{"formula": "VZrCN", "sg": "P3m1", "xc": "PBEsol", "magnetic moment [μB per formula unit]": 0.29}
{"formula": "Co₄NiAg₃", "sg": "Cmmm", "xc": "PBEsol", "remark": "another spin order may be lower", "magnetic moment [μB per formula unit]": 7.24}
{"formula": "barium zincate", "sg": "Pnma", "xc": "r2SCAN", "magnetic moment [μB per formula unit]": 0.00}
{"formula": "Na₃ScGe₂O₇", "sg": "Pnma", "xc": "r2SCAN", "magnetic moment [μB per formula unit]": 0.00}